Simulation summary

monoclinic PtAu<sub>2</sub>In<sub>2</sub>Bi<sub>2</sub> in C2/m, No. 12 by HSE06 → calculated band gap E<sub>g</sub> 0.0 eV
monoclinic C<sub>14</sub>H<sub>9</sub>ClN<sub>4</sub>O<sub>2</sub> in P2<sub>1</sub>, No. 4 by r2SCAN+rVV10 → calculated band gap E<sub>g</sub> 2.2 eV
tetragonal CeCuOTe in P4/nmm, No. 129 by mBEEF → calculated band gap E<sub>g</sub> 0.2 eV
Ta6NbPt in Amm2 by r²SCAN → calculated band gap E<sub>g</sub> 0.0 eV
monoclinic MnZrS<sub>3</sub> in P2<sub>1</sub>/m, No. 11 by HSE06 → calculated band gap E<sub>g</sub> 1.3 eV
orthoferrite SmFeO<sub>3</sub>, using the r2SCAN+U-optimized structure by HSE06 (remark: 4f levels left out) → calculated band gap E<sub>g</sub> 3.6 eV [experiment: optical gap = 2.06 eV]
rhombohedral thallium bismuth sulfide in R-3m, No. 166 by HSE06 → calculated band gap E<sub>g</sub> 1.0 eV [experiment: band gap = 0.4 eV]
CdGa4As4Se in R3m by r²SCAN → calculated band gap E<sub>g</sub> 0.8 eV
hexagonal W<sub>3</sub>MoSe<sub>8</sub> in P-6m2, No. 187 by HSE06+D3(BJ) → calculated band gap E<sub>g</sub> 1.4 eV
LaGaF6 in Fm-3m by BEEF-vdW → calculated band gap E<sub>g</sub> 6.0 eV
orthorhombic gallium(III) sulfide in Imm2, No. 44 by HSE06 → calculated band gap E<sub>g</sub> 2.6 eV [experiment: Ga2S3 (Cc): band gap = 3.4 eV]
hexagonal Y<sub>3</sub>CuGa<sub>2</sub>Al<sub>3</sub>(10-10) surface in P-62m, No. 189, thickness t = 12.0 Å by HSEsol → calculated band gap E<sub>g</sub> 0.0 eV
Al<sub>3.733</sub>Sb<sub>0.267</sub>C<sub>3</sub> in R-3m, No. 166, configurationally random alloy by HSE06 → calculated band gap E<sub>g</sub> 1.3 eV
ε-Ag3Sn in Pmmn, +1% biaxial strain in the (100) plane by PBEsol → calculated band gap E<sub>g</sub> 0.0 eV [experiment: unstrained Ag3Sn (Pmmn): band gap = 0 eV (a metal, no gap)]
SnSiO4 in Cmmm, +1% biaxial strain in the (010) plane by HSE06 → calculated band gap E<sub>g</sub> 3.8 eV
Ru3Zn2Si in Cmmm by optB88-vdW → calculated band gap E<sub>g</sub> 0.0 eV